Simulation summary

* sodium thallium manganese oxide Na₂Tl₂MnO₆ [C2/m]: DFT (r2SCAN) nearest neighbours (Mn–O) 1.91 Å, nearest neighbours (Tl–O) 2.26 Å, nearest neighbours (Na–O) 2.35 Å
* lithium platinum hafnium oxide Li₄PtHfO₆ [C2]: DFT (r2SCAN) nearest neighbours (Li–O) 2.04 Å, nearest neighbours (Pt–O) 2.04 Å, nearest neighbours (Hf–O) 2.09 Å